Calculated properties

Crystal  Space group  Functional  Result
CaBeSn2As4  I-4  r2SCAN+rVV10  total magnetic moment 0.00 μB per formula unit
Na3BaCa3  P-6m2  r2SCAN  net magnetic moment 0.00 μB per formula unit
Rb3IrF7  Cm  r2SCAN  total magnetic moment per formula unit 1.00 Bohr magnetons
MnFe  Pmma  r2SCAN  magnetic moment 0.00 μB/formula unit